Computed values

1. In1 Sc6 Zn1 (P4/mmm, tetragonal): r2SCAN meta-GGA plasma frequency ωp 2.45 eV, rms band velocity at the Fermi level 2.51 ×10⁵ m/s, ρλ 23.4 ×10⁻¹⁶ Ω m², lowest free-carrier plasma energy 2.28 eV, ωp,max 2.52 eV, product of resistivity and electron mean free path along the most favourable axis 21.9 ×10⁻¹⁶ Ω m²
2. Hf2 Sc7 (P-31m, trigonal): r2SCAN meta-GGA average volume per atom 24.2 Å³ per atom
3. FrCoFeF6 (Imma): r2SCAN+U Fr-site Vzz 0.91 ×10²¹ V/m², Fr quadrupolar asymmetry parameter ηQ 0.22, Co-site Vzz -9.99 ×10²¹ V/m², Co quadrupolar asymmetry parameter ηQ 0.04, magnitude of the Co quadrupole coupling constant 101 MHz, Co NQR frequency ν_NQR (highest line) 21.7 MHz
4. D03 TaW3, single silicon impurity atom: r2SCAN meta-GGA (remark: it replaces W; with a chemical potential of -0.03 eV for the replaced atom) heat of solution ΔH_sol from the pure element 0.57 eV
5. GeTe(100) (Fm-3m)/MoSe2(0001) (P6_3/mmc) heterojunction: r2SCAN+rVV10 with HSE06 band edges ΔEv (film relative to the substrate) 0.948 eV, ΔEc (film relative to the substrate) -0.172 eV
6. Mo4 Pd5 Pt3 (C2, monoclinic): SOGGA electronic density of states near the Fermi level (within about 0.4 eV) 0.614 states/eV per atom
7. Pd3 Zr2 (I4/mmm, tetragonal): r2SCAN meta-GGA plasma frequency ωp 4.11 eV, rms band velocity at the Fermi level 4.48 ×10⁵ m/s, ρλ 14.1 ×10⁻¹⁶ Ω m², lowest free-carrier plasma energy 3.45 eV, ωp,max 4.40 eV, product of resistivity and electron mean free path along the most favourable axis 12.4 ×10⁻¹⁶ Ω m²
8. orthorhombic copper cadmium germanium sulfide, +0.8% uniaxial strain along [001]: sX-LDA theoretical band-gap energy 1.80 eV [lab value: unstrained Cu2CdGeS4 (orthorhombic, Pmn21): band gap = 2.05 eV]
9. Al6 Fe1 Ge2 (P-62m, hexagonal), neutral point defect Va(Ge), Ge-rich: r2SCAN meta-GGA formation energy of the unrelaxed defect 1.75 eV
10. HZO (Pc, monoclinic), point defect W(Hf), an ordered alloy: HSE06 hybrid DFT (remark: some electrons of W_Hf(-3) may be the host's own) total spin moment for q = -3 1 μB
11. Ru2 Sc2 Zr3 (C2/m, monoclinic): r2SCAN meta-GGA E_form -0.35 eV atom⁻¹
12. In1 O3 Si1 (P-31m, trigonal), at 300 K: r2SCAN meta-GGA κ_lat 26 W m⁻¹ K⁻¹, isotopically pure lattice thermal conductivity 26 W m⁻¹ K⁻¹, lattice thermal conductivity at a grain size of 100 nm 8.7 W m⁻¹ K⁻¹, thermal diffusivity of the lattice 12 mm²/s, constant-volume heat capacity 2.06 MJ/(m³ K), Cv-weighted anharmonic phonon linewidth as % of frequency 0.89
13. Ga1 P1 S2 Se2 (C2, monoclinic): r2SCAN+rVV10 electron effective mass along b 0.55 m₀, me* at 12° from c 0.71 m₀, effective electron mass at 12° to the a* axis 1.1 m₀
14. cesium oxalate (P2_1/c, monoclinic), point defect N(O), site 4e at 0.23 0.05 0.33: HSE06 hybrid DFT (+/0) level relative to the valence band maximum 3.02 eV, (+/0) level's depth below the conduction band minimum 2.89 eV, (0/-) level relative to the valence band maximum 3.11 eV, (0/-) level's depth below the conduction band minimum 2.80 eV
15. Pbam Ti9Se2(100) on Fm-3m Cu(110): r2SCAN+rVV10 ideal work of separation 3.72 J/m2, shortest interatomic distance across the interface 2.40 Å, ΔΦ (film relative to the substrate) -0.692 eV
16. Hf2FeCo (Fm-3m): r2SCAN meta-GGA volume-normalized absorption cross section of a small nanosphere in water (400–700 nm) 11 μm²/μm³, volume-normalized absorption cross section of a small nanosphere in water (700–1350 nm) 7.0 μm²/μm³